First-principles data

With r²SCAN, we obtain for Zr3Rh2Cu (space group P4/mmm) a g(E_F) of 0.76 per eV per atom.

Calculations on YZrMn4Ge4 (space group P4/mmm) with r²SCAN yield a g(E_F) of 0.49 per eV per atom.

Calculations on Nb2AuIn (space group I4/mmm) with r²SCAN yield a g(E_F) of 0.67 per eV per atom.

Calculations on Ni3AgZn4 (space group R-3m) with r²SCAN yield a g(E_F) of 0.47 per eV per atom.

With r²SCAN, we obtain for CaNi5Sn (space group Pnma) a g(E_F) of 0.83 per eV per atom.

With r²SCAN, we obtain for Ba2Ir2Si2B (space group #12) a g(E_F) of 0.33 per eV per atom.

With r²SCAN+rVV10, we obtain for AcThTe6 (space group #38) a g(E_F) of 0.21 per eV per atom.

With r²SCAN, we obtain for CaCu2In5 (space group #71) a g(E_F) of 0.25 per eV per atom.

Calculations on MnCu5Au4 (space group C2/m) with r²SCAN yield a g(E_F) of 0.29 per eV per atom.

Calculations on La5Fe2Cu (space group #140) with r²SCAN yield a g(E_F) of 0.88 per eV per atom.

With r²SCAN, we obtain for Ca16Mg3Sn13 (space group Amm2) a g(E_F) of 0.33 per eV per atom.

With r²SCAN, we obtain for CuCo5S8 (space group F-43m) a g(E_F) of 0.30 per eV per atom.

With r²SCAN, we obtain for BaAgIn2 (space group #63) a g(E_F) of 0.47 per eV per atom.

With r²SCAN, we obtain for Zr2CuZn3 (space group #194) a g(E_F) of 0.45 per eV per atom.

Calculations on Mg2Ni3In2 (space group #160) with r²SCAN yield a g(E_F) of 0.33 per eV per atom.

With r²SCAN, we obtain for ScB2C2 (space group #55) a g(E_F) of 0.18 per eV per atom.